Simulation summary

| Crystal | Space group | Theory | Theoretical maximum energy product [kJ/m³] | Spin magnetization [T] |
|---|---|---|---|---|
| FePd<sub>6</sub>Te | P4/mmm, #123 | r²SCAN + SOC | 36 | 0.43 |